Simulation summary

When 99Ru Mössbauer spectroscopy of 6H-perovskite Ru2BiBa3O9 is calculated with DFT (r2SCAN), the isomer shift against Ru metal (Ru) is -0.12 mm/s, the quadrupole coupling (Ru) is -0.75 mm/s, the field gradient Vzz (Ru) is -9.69 ×10²¹ V/m² and the field gradient's asymmetry (Ru) is 0.11. When In5Zn3La4 in Pm is calculated with DFT (r2SCAN), the electrons per atom (filled shells, La 5d) is 2.3, the band centre from the Fermi level (filled shells, La 5d) is -2.20 eV, the electrons per atom (filled shells, La 4f) is 0.1, the band centre from the Fermi level (filled shells, La 4f) is -1.55 eV, the electrons per atom (filled shells, Zn 3d) is 9.9 and the band centre from the Fermi level (filled shells, Zn 3d) is -7.51 eV. We ran DFT (r2SCAN) on TaKTeO6 in P-31c and found that its r2SCAN gap without the coupling is 3.03 eV. When MgTe8 in C2 (temperature: 300) is calculated with Boltzmann equation in r2SCAN+rVV10, the mean lattice thermal conductivity at 300 K by the Boltzmann equation in r2SCAN is 0.66 W/(m K), the lattice thermal conductivity in its worst direction at 300 K by the Boltzmann equation in r2SCAN is 0.35 W/(m K), the ratio of the best direction's lattice thermal conductivity to the worst's at 300 K by the Boltzmann equation in r2SCAN is 3.24, the mean width of the phonons, as a share of their frequency, at 300 K by the Boltzmann equation in r2SCAN is 4.81 % and the share of the lattice thermal conductivity that is tunnelling between modes at 300 K by the Boltzmann equation in r2SCAN is 16.03 %. When PdSr2F6 in Cmce (at 300 K) is calculated with DFT (r2SCAN), the lattice thermal conductivity within one 100 nm grain (a) is 2.2 W/(m K), the lattice thermal conductivity within one 100 nm grain (b) is 2.5 W/(m K) and the lattice thermal conductivity within one 100 nm grain (c) is 2.4 W/(m K). We ran DFT (LDA) on Zn2AgMg3 in P4/mmm and found that its density of states within about 0.2 eV of the Fermi level is 0.293 states/eV per atom. When ZrCu2Ge2 in I4/mmm is calculated with DFT (r2SCAN), the colour CIELAB (L*) is 79, the colour CIELAB (a*) is -3, the colour CIELAB (b*) is 7 and the colour CIELAB (C*) is 7. We ran DFT (r2SCAN) on CdGeN2 in I-42d and found that its strongest infrared line is 553 cm-1, its strongest infrared line's intensity is 1627 km/mol, its total infrared intensity is 3866 km/mol and its highest polar longitudinal frequency is 809 cm-1. We ran DFT (r2SCAN) on antifluorite Be2C (at 300 K) and found that its lattice thermal conductivity is 110 W/(m K), its isotopically pure lattice thermal conductivity is 110 W/(m K), its lattice thermal conductivity in 100 nm grains is 64 W/(m K), its lattice thermal diffusivity is 35 mm²/s, its isochoric heat capacity is 3.13 MJ/(m³ K) and its heat capacity weighted anharmonic linewidth percent of frequency is 0.46. In experiments on Be2C (Fm-3m), the thermal conductivity is 21 W/(m K) (cubic, 293 K). When VTi2Si6 in C222 is calculated with DFT (r2SCAN), the energy of formation is -0.49 eV per atom. When MgMn2P2O8 in Amm2 is calculated with hybrid DFT (HSE06), the calculated least direct gap is 4.88 eV. When Cr2FeS4 in C2/m is calculated with DFT (r2SCAN), the shortest distance from Fe to its first shell of neighbours is 2.255 Å and the longest distance from Fe to its first shell of neighbours is 2.281 Å. When an aluminum substitutional on zirconium in ZrSrF6 in Cmme is calculated with r2SCAN with HSE06 band edges (remark: further charges may be stable), the unpaired electrons (charge 0) is 1 and the unpaired electrons (charge -1) is 0.00. We ran hybrid DFT (HSE06) on H4OCdCl2I2 in C2/m and found that its calculated band gap is 3.42 eV. When Eu2Rh3Ga9 in Cmcm is calculated with DFT (r2SCAN), the states at the Fermi level is 0.53 per eV per atom. We ran DFT (PBEsol) on CrPbZnMgO6 in R3 (remark: doubtful) and found that its mean electron mass is 2.04 electron masses.